DFT results

[r2SCAN+SOC] LiPN2 (I-42d), holes: highest power factor over relaxation time (300 K) = 22 ×10¹⁰ W/(m K² s), highest power factor over relaxation time (600 K) = 56 ×10¹⁰ W/(m K² s), highest power factor over relaxation time (900 K) = 71 ×10¹⁰ W/(m K² s)
[DFT-r2SCAN] B2Ru5TaZr2 (P4/mbm): field gradient Vzz (Zr) = 4.75 ×10²¹ V/m², field gradient's asymmetry (Zr) = 0.50, quadrupole coupling size (Zr) = 20.2 MHz, highest NQR line (Zr) = 5.80 MHz, field gradient Vzz (Ta) = -2.79 ×10²¹ V/m², field gradient's asymmetry (Ta) = 0.00
[r2SCAN+rVV10] C14H28CoN2O16P4 (P-1): electrons per atom (filled shells, N 2p) = 3.9, band centre from the valence band top (filled shells, N 2p) = -8.87 eV, electrons per atom (filled shells, H 1s) = 0.5, band centre from the valence band top (filled shells, H 1s) = -7.28 eV, electrons per atom (filled shells, Co 3d) = 7.2, band centre from the valence band top (filled shells, Co 3d) = -1.80 eV
[r2SCAN+rVV10] C16H18N2O9 (P1): electrons per atom (filled shells, C 2p) = 2.6, band centre from the valence band top (filled shells, C 2p) = -5.10 eV, electrons per atom (filled shells, H 1s) = 0.5, band centre from the valence band top (filled shells, H 1s) = -6.78 eV, electrons per atom (filled shells, O 2p) = 4.8, band centre from the valence band top (filled shells, O 2p) = -3.96 eV
[r2SCAN+D4] Se2Ta3 (I4/mmm): density = 11.84 g/cm³, energy above competing phases = 38 meV/atom, states at Fermi level = 0.35 per eV per atom
[r2SCAN+rVV10] Ag3Ga2InSe6 (I-4), 300 K: lattice thermal conductivity within one 100 nm grain (a) = 0.47 W/(m K), lattice thermal conductivity within one 100 nm grain (b) = 0.47 W/(m K), lattice thermal conductivity within one 100 nm grain (c) = 0.40 W/(m K)
[DFT-r2SCAN] Pd7Pt2 (P-31m): reflectance (450 nm) = 69 %, reflectance (550 nm) = 72 %, reflectance (633 nm) = 75 %, reflectance (650 nm) = 76 %
[DFT-r2SCAN] Cu3InS4 (I-42m): interband ε2 (3 eV) = 1.6, interband ε2 (5 eV) = 4.9
[r2SCAN shifted to the HSE06 gap] BaF22Ru2Xe5 (Fmmm): onset of direct absorption at 1 per μm = 3.59 eV, calculated onset above band gap = 0.23 eV, onset of direct absorption at 10 per μm = 5.06 eV, direct absorption at 589 nm = 0.00 per μm, efficiency of an ideal solar cell 0.5 μm thick by direct absorption = 0.8 %
[r2SCAN+rVV10] SrRhSb2 (Cmcm): interband ε2 (3 eV) = 7.8, interband ε2 (5 eV) = 8.4
[DFT-r2SCAN] La3ZnGa3Ge2 (P-62m) (remark: metallic, and in good metals electrons carry most of the heat): bulk over shear modulus = 2.74, longitudinal sound speed = 3.90 km/s, transverse sound speed = 1.93 km/s, mean sound speed = 2.17 km/s, Debye temperature = 227 K, minimum lattice thermal conductivity = 0.53 W/(m K)
[r2SCAN+U+rVV10] Al6Co2MgO12 (I4_1/amd), neutral V_O defect: change of the net moment by a vacancy = 0.00 μB